Zr5TaRu8Ga2 [P2/m]
functional: PET-MAD-S 1.6 (machine-learned potential)
remark: doubtful
Zr3Ru4Ga–Ta3Ru4Ga mixing energy (R-3m endmembers as reference): -24.13 meV atom⁻¹